{"formula": "orthorhombic NaSr2Cd2Sb3", "sg": "Pnma, orthorhombic", "xc": "r²SCAN+rVV10", "electron density-of-states effective mass [mₑ]": 0.38, "Nc at 300 K [per cm³]": 5.9e+18, "energy difference between the first and second conduction bands [eV]": 0.19, "mh [mₑ]": 0.35, "density-of-states mass md* for holes [mₑ]": 0.56, "hole effective density of states (Nv) at 300 K [per cm³]": 1.1e+19}
{"formula": "CsBi2Cl7", "sg": "Cmmm", "xc": "r²SCAN+rVV10", "effective mass of holes in the c direction [mₑ]": 0.41, "a-axis hole effective mass [mₑ]": 0.61, "b-axis hole mass mh,b [mₑ]": 0.69}